Task: estimate the DFT (r2SCAN) result for CaGa (Cmcm).
Answer: unit cell volume 205.8 Å³ and number of formula units Z 4

Task: estimate the rev-vdW-DF2 result for RhSb3Se8 (R-3m).
Answer: conventional cell volume (hexagonal axes) 900.9 Å³, number of atoms in the cell 36 and volume per atom 25.02 Å³

Task: estimate the r²SCAN+D4 result for ZnPSeS₂ (C2/m).
Answer: unit-cell volume 422.4 Å³, number of formula units Z 4 and volume per atom 21.12 Å³

Task: estimate the DFT (r2SCAN) result for V₄W₃Ir₅ (P4/mmm).
Answer: cell volume 172.0 Å³ and number of atoms in the cell 12

Task: estimate the DFT-PBEsol result for anti-Th3P4-type La₄Sb₃.
Answer: cell volume 875.6 Å³, number of atoms in the cell 28 and volume per atom 31.27 Å³

Task: estimate the DFT (r2SCAN) result for GaSi₃₁O₆₄ (C2).
Answer: unit-cell volume 2774 Å³ and number of atoms in the cell 192

Task: estimate the DFT-PBEsol result for BaVAsO₆ (P312).
Answer: unit-cell volume (9 atoms) 124.1 Å³

Task: estimate the DFT (r2SCAN) result for V7Mo2 (C2/m).
Answer: volume of the conventional unit cell (18 atoms) 247.5 Å³

Task: estimate the optPBE-vdW result for CdZnAl4O8 (R3m).
Answer: conventional cell volume (hexagonal axes) 439.7 Å³ and number of formula units Z 3

Q: What does DFT (r2SCAN) give for Pb₂Hf₄N₃ (P3̄m1)?
A: The unit-cell volume is 152.7 Å³ and the number of formula units Z is 1.

Q: What does vdW-DF3-opt1 give for AuCuZn4 (C2/m)?
A: The unit-cell volume (12 atoms) is 166.9 Å³.

Task: estimate the DFT (r2SCAN) result for PtZr6N4 (Cmcm).
Answer: cell volume V 633.2 Å³ and number of atoms in the cell 44